Task: estimate the r2SCAN result for LiP (P21/c).
Answer: ωLO,max 432 cm⁻¹

Q: What does r2SCAN and r2SCAN+rVV10 give for K2PdAs2 (Cmcm)?
A: The ωLO,max is 291 cm⁻¹.